Simulation summary

C10H2I2O2S2 [P21/c], at 4.5 GPa | r2SCAN+D3(BJ) | lowest optical phonon at the zone centre (negative if imaginary): 12.79 cm⁻¹
Ag₂Al₂Se₂TeS [P1], at 4 GPa | r2SCAN | lowest optical phonon at the zone centre (negative if imaginary): 32.25 cm⁻¹ | mean electronic relative permittivity: 6.566 | long-wavelength refractive index (mean over directions): 2.562
Sr₂IrAuC [P4/mmm] | PBEsol | lowest optical phonon at the zone centre (negative if imaginary): 20.87 cm⁻¹ | resistivity from phonons at 300 K (in the basal plane): 40.00 μΩ cm | resistivity from phonons at 300 K (along c): 6.508 μΩ cm | electron-phonon coupling constant λ: 0.230 | electrons' mean free path at 300 K: 12.35 nm
Pb₂CdSSe₂ [Imm2] | r2SCAN | lowest optical phonon at the zone centre (negative if imaginary): -32.12 cm⁻¹
La₂RhGa [P4/mmm] | PBEsol | lowest optical phonon at the zone centre (negative if imaginary): 54.42 cm⁻¹
Au₅InF₈ [I-4m2] | SevenNet-0 (machine-learned potential) | lowest optical phonon at the zone centre (negative if imaginary): -93.52 cm⁻¹
WIrO4 [Cmmm] | HSE06 | lowest optical phonon at the zone centre (negative if imaginary): 74.33 cm⁻¹
Ag3SbTe3 [R3c] | PET-OMAD-S (machine-learned potential) | lowest optical phonon at the zone centre (negative if imaginary): 19.62 cm⁻¹
Cd₇ZnSe₈ [P3m1] | PET-MAD-S 1.6 (machine-learned potential) | lowest optical phonon at the zone centre (negative if imaginary): 18.14 cm⁻¹ | mean lattice thermal conductivity at 300 K: 4.423 W/(m K) | lattice thermal conductivity across the c axis at 300 K: 4.507 W/(m K) | lattice thermal conductivity along the c axis at 300 K: 4.256 W/(m K) | mean lattice thermal conductivity at 300 K with a single isotope of each element: 4.493 W/(m K)
CaInAsO [P6₃mc] | SevenNet-0 (machine-learned potential) | lowest optical phonon at the zone centre (negative if imaginary): 40.71 cm⁻¹
HfFeIrIn [F-43m], +1.2% biaxial strain in the (110) plane | r2SCAN | lowest optical phonon at the zone centre (negative if imaginary): 153.6 cm⁻¹
Mg₂Hg₅S₇ [R3m], +3% shear strain between [0001] and [1-100] | r2SCAN | lowest optical phonon at the zone centre (negative if imaginary): 15.27 cm⁻¹
CdZn₂S₂Se [C222] | HSE06 | lowest optical phonon at the zone centre (negative if imaginary): 33.33 cm⁻¹
MgCdSeTe [P3m1] | PBEsol | lowest optical phonon at the zone centre (negative if imaginary): 35.10 cm⁻¹
Rb₄HCl₂Br [P2/m], +0.5% uniaxial strain along [100] | PBEsol | lowest optical phonon at the zone centre (negative if imaginary): 35.96 cm⁻¹
Na2TiTeO6 [R-3] | MACE-MPA-0 (machine-learned potential) | lowest optical phonon at the zone centre (negative if imaginary): 47.68 cm⁻¹
V₂Cr₃ [I4/mmm], +1% biaxial strain in the (110) plane, other dimensions held | r2SCAN | lowest optical phonon at the zone centre (negative if imaginary): 123.2 cm⁻¹
Cu₂ZnI₄ [I-42m] | PBEsol | lowest optical phonon at the zone centre (negative if imaginary): 51.13 cm⁻¹ | mean electronic relative permittivity: 5.828 | long-wavelength refractive index (mean over directions): 2.414
Pb₂Ge₃C [Imm2] | LDA | lowest optical phonon at the zone centre (negative if imaginary): 24.14 cm⁻¹
Sr₂AlNbO₆ [Fm-3m], +1.5% uniaxial strain along [111] | PBEsol | lowest optical phonon at the zone centre (negative if imaginary): -51.74 cm⁻¹ | mean electronic relative permittivity: 4.641 | long-wavelength refractive index (mean over directions): 2.154 | birefringence (extraordinary less ordinary index): 0.010
HfTiNbN₃ [I4mm], at 4.5 GPa | SevenNet-0 (machine-learned potential) | lowest optical phonon at the zone centre (negative if imaginary): 86.89 cm⁻¹
SrGeAs₂O₈ [C2/m] | CAM-B3LYP | lowest optical phonon at the zone centre (negative if imaginary): 22.56 cm⁻¹
NaTaF₆ [Fm-3m] | PET-MAD-S 1.6 (machine-learned potential) | lowest optical phonon at the zone centre (negative if imaginary): 19.57 cm⁻¹
CoPSe [P213] | PET-OMat-S (machine-learned potential) | lowest optical phonon at the zone centre (negative if imaginary): 161.7 cm⁻¹
rhombohedral Al4C3 [R-3m] | PBEsol | lowest optical phonon at the zone centre (negative if imaginary): 167.8 cm⁻¹ | mean lattice thermal conductivity at 300 K: 25.47 W/(m K) | lattice thermal conductivity across the c axis at 300 K: 26.28 W/(m K) | lattice thermal conductivity along the c axis at 300 K: 23.86 W/(m K) | mean lattice thermal conductivity at 300 K with a single isotope of each element: 25.52 W/(m K)
HgMoO₄ [C2/c], +2.4% uniaxial strain along [100], other dimensions held | PBEsol | lowest optical phonon at the zone centre (negative if imaginary): 58.43 cm⁻¹ | mean electronic relative permittivity: 5.540 | long-wavelength refractive index (mean over directions): 2.354
Cd4SSe2Te [P3m1] | r2SCAN | lowest optical phonon at the zone centre (negative if imaginary): 24.42 cm⁻¹ | mean lattice thermal conductivity at 300 K: 4.581 W/(m K) | lattice thermal conductivity across the c axis at 300 K: 4.837 W/(m K) | mean lattice thermal conductivity at 300 K with a single isotope of each element: 4.654 W/(m K)
CoZnSb [F-43m] | HSE06 | lowest optical phonon at the zone centre (negative if imaginary): 159.1 cm⁻¹
TiFe₄Zn [F-43m] | PET-OMat-S (machine-learned potential) | lowest optical phonon at the zone centre (negative if imaginary): 152.9 cm⁻¹
CsRb₂NbSe₃Te [Cm], +2% uniaxial strain along [010] | PET-OMat-S (machine-learned potential) | lowest optical phonon at the zone centre (negative if imaginary): 28.68 cm⁻¹
TiRuAl [P-62m] | PBEsol | lowest optical phonon at the zone centre (negative if imaginary): 81.02 cm⁻¹
Hg5S2Se2Te [Imm2] | PBEsol | lowest optical phonon at the zone centre (negative if imaginary): 13.25 cm⁻¹ | mean lattice thermal conductivity at 300 K: 0.557 W/(m K) | mean lattice thermal conductivity at 300 K with a single isotope of each element: 0.558 W/(m K)